Simulation summary

Calculations on Ac2NCl3 in Ibam with r2SCAN+rVV10 yield a hull distance of 0.0 meV atom⁻¹, an E$_{coh}$ per atom of 5.33 eV atom⁻¹, a mass density of 6.02 g/cm³ and a formation enthalpy with spin-orbit coupling of -2.586 eV atom⁻¹.
With r2SCAN, we obtain for Sr$_2$As$_6$O$_{11}$ in No. 1 (remark: signs depend on the cell's orientation) a piezoelectric tensor component e$_{11}$ of -0.20 C/m2, a piezoelectric tensor component e$_{12}$ of -0.11 C/m2, a piezoelectric tensor component e$_{13}$ of -0.21 C/m2, a piezoelectric tensor component e$_{14}$ of -0.04 C/m2, a piezoelectric tensor component e$_{15}$ of -0.01 C/m2 and a piezoelectric tensor component e$_{16}$ of 0.12 C/m2.
With HSE06 with spin–orbit coupling, we obtain for p-type transport in barium strontium sulfide BaSr$_2$S$_3$ in No. 164 a Seebeck coefficient at 900 K and a carrier concentration of 1e+18 cm⁻³ of 735 μV/K, a Seebeck coefficient at 900 K and a carrier concentration of 1e+19 cm⁻³ of 537 μV/K, a Seebeck coefficient at 900 K and a carrier concentration of 1e+20 cm⁻³ of 342 μV/K and a Seebeck coefficient at 900 K and a carrier concentration of 1e+21 cm⁻³ of 170 μV/K.
Calculations on a $\mathrm{S_{P}}$ center in BaP$_4$Te$_2$ in No. 62 (site 4c at 0.1 0.25 0.67) with r2SCAN+rVV10 with HSE06 band edges (remark: further charges may be stable) yield a 0–0 transition energy for hole capture starting from charge state -1 of 0.86 eV, a relaxation energy for hole capture in charge state -1 of 0.31 eV, a mean phonon energy E$_{ph}$ for capture of a hole by the -1 charge state of 17 meV, a lower-bound estimate of the Huang–Rhys parameter S for hole trapping in charge state -1 of 18.2, a classical nonradiative hole-trapping barrier (defect charge -1 before capture) of 0.23 eV and a luminescence band maximum for radiative capture of a hole by the defect with charge -1 of 0.54 eV.
With r2SCAN, we obtain for PoCl$_2$ in No. 123 (started as P4/mmm) a N(E) within ~0.2 eV of E$_F$ of 0.495 states/eV per atom, a mean magnitude of the group velocity on the Fermi surface of 8.289 10⁵ m/s, a single-crystal elastic constant C11 of 91.44 GPa, a single-crystal elastic constant C13 of 30.75 GPa and a single-crystal elastic constant C33 of 95.33 GPa.
With r2SCAN+rVV10, we obtain for the titanium tantalum telluride Ti$_2$TaTe$_6$ in No. 12 a formation energy of -0.69 eV atom⁻¹.
Calculations on the indium gallium antimonide InGa$_5$Sb$_6$ in No. 156 with PBEsol yield a softest optical mode frequency at q = 0 (negative if unstable) of 26.10 cm^-1, a direction-averaged lattice contribution to the thermal conductivity at 300 K of 11.06 W m-1 K-1, a κ$_{ph}$(300 K) perpendicular to the c axis of 12.50 W m-1 K-1 and a mean phonon thermal conductivity κ$_{ph}$ at 300 K, excluding phonon-isotope scattering of 11.22 W m-1 K-1.
Calculations on the barium titanium vanadium oxide BaTiV$_2$O$_8$ in No. 12 with r2SCAN yield a bulk modulus of 55 GPa.